DFT results

1T-MoS2 [P-3m1] / r²SCAN+rVV10 / unit-cell volume (Z = 1) 53.58 Å³
BiTeBr [P3m1] / r²SCAN+rVV10 / unit-cell volume (3 atoms) 105.2 Å³
CoRu₈ [I4/mmm, No. 139] / r2SCAN / unit-cell volume (18 atoms) 237.5 Å³
C₁₂H₆N₄ [P2₁/c, No. 14] / r²SCAN+rVV10 / unit-cell volume (44 atoms) 460.2 Å³
CsRhF6 [R-3] / r2SCAN / unit-cell volume (hexagonal axes) 418.3 Å³ / number of atoms in the cell 24
Sc₂In₂GaN₅ [R3̄m, No. 166] / HSE06 / unit-cell volume (hexagonal axes) 341.0 Å³ / number of atoms in the cell 30
Ni₄SiGe [Imma, No. 74] / PBEsol / unit-cell volume 277.7 Å³ / number of formula units Z 4 / volume per atom 11.57 Å³
NbTaAl6 [Cmmm] / r2SCAN / unit-cell volume (16 atoms) 250.6 Å³
WMoRuNi [Pmmm, No. 47] / PBEsol / unit-cell volume 54.47 Å³ / number of atoms in the cell 4
In₁₀Ga₄Se₂₁ [P31c, No. 159] / r²SCAN+rVV10 / unit-cell volume 1897 Å³ / number of formula units Z 2
BaTi₂O₅ [Pnma, No. 62] / HSE06 / unit-cell volume (32 atoms) 441.3 Å³
Y₄PdS₃ [Cmmm, No. 65] / r2SCAN / unit-cell volume 351.5 Å³ / number of formula units Z 2 / volume per atom 21.97 Å³
In₂AlBN₄ [Pm, No. 6] / MACE-MPA-0 (machine-learned potential) / unit-cell volume (8 atoms) 92.40 Å³ / volume per atom 11.55 Å³
Hg₂Cd₄SeTe₅ [P3m1, No. 156] / HSE06 / unit-cell volume (12 atoms) 411.2 Å³ / volume per atom 34.27 Å³
Rb₃VO₄ [P2₁/m, No. 11] / r2SCAN / unit-cell volume (Z = 2) 324.8 Å³ / volume per atom 20.30 Å³
Cs2SnCl6 [I4/mmm] / r²SCAN+rVV10 / unit-cell volume 543.8 Å³ / number of atoms in the cell 18 / volume per atom 30.21 Å³
Pb₃CdSSe₃ [P4mm, No. 99] / PBEsol / unit-cell volume 209.7 Å³ / number of formula units Z 1
ordered In₀.₈Ga₀.₂Sb [R3m, No. 160] / PBE / unit-cell volume (hexagonal axes) 1057 Å³ / number of atoms in the cell 30 / volume per atom 35.23 Å³
MgB₂C₃ [C2/c, No. 15] / r2SCAN / unit-cell volume (48 atoms) 454.6 Å³
Ba5Zn4Cd2 [Amm2] / r2SCAN / unit-cell volume 718.3 Å³ / number of atoms in the cell 22 / volume per atom 32.65 Å³
rock-salt InP [Fm-3m] / SevenNet-l3i5 (machine-learned potential) / unit-cell volume 170.1 Å³ / number of formula units Z 4
BaNiGe₂ [Cmcm, No. 63] / MACE-MPA-0 (machine-learned potential) / unit-cell volume (16 atoms) 355.6 Å³ / volume per atom 22.23 Å³
FrSrF3 [Pm-3m] / OFR2 / unit-cell volume 107.5 Å³ / number of formula units Z 1 / volume per atom 21.50 Å³
CaY5RuIr3Ge2Si4 [Cm] / r2SCAN / unit-cell volume (32 atoms) 622.4 Å³ / volume per atom 19.45 Å³
In₂AlN₃ [Cm, No. 8] / PBEsol / unit-cell volume (Z = 4) 328.6 Å³
HC(NH₂)₂FeS₂ [P1̄, No. 2] / r²SCAN+rVV10 / unit-cell volume (22 atoms) 268.6 Å³ / volume per atom 12.21 Å³
Ta₂VN₃ [P6̄, No. 174] / PBE / unit-cell volume (6 atoms) 64.87 Å³
HfNb₅C₄ [C2/m, No. 12] / r2SCAN / unit-cell volume 267.2 Å³ / number of atoms in the cell 20
RuCuO3 [Pmmm] / r²SCAN+rVV10 / unit-cell volume (Z = 1) 55.10 Å³
Ag5TiS4 [P-1] / r²SCAN+rVV10 / unit-cell volume 390.0 Å³ / number of formula units Z 2
Zn4InScO7 [P63/mmc] / SevenNet-0 (machine-learned potential) / unit-cell volume (Z = 2) 333.8 Å³
LiTaS₂ [P2₁/m, No. 11] / r2SCAN / unit-cell volume (8 atoms) 128.9 Å³ / volume per atom 16.11 Å³